## Ni$_{11}$Be$_7$P$_2$ [C2/m, No. 12]
DFT (r2SCAN) results
net spin moment: 0.00 Bohr magnetons per atom

## In$_3$TaSe$_4$ [I$\bar{4}$3m, No. 217]
r2SCAN+rVV10 results
net spin moment: 0.00 Bohr magnetons per atom